First-principles data

Co<sub>2</sub>KP<sub>2</sub> (I4/mmm); SevenNet-0 (machine-learned potential); volume: 18 Å³/atom
TlICl<sub>4</sub> (Fddd); r2SCAN+rVV10; volume: 32 Å³/atom